First-principles data

HSE06 with spin–orbit coupling predicts that mobile electrons in rhombohedral ZnAlAsS (R3m, No. 160) has a Seebeck coefficient at 600 K and a carrier concentration of 1e+18 cm⁻³ of -381 μV K⁻¹, a Seebeck coefficient at 600 K and a carrier concentration of 1e+19 cm⁻³ of -194 μV K⁻¹ and a Seebeck coefficient at 600 K and a carrier concentration of 1e+20 cm⁻³ of -84 μV K⁻¹.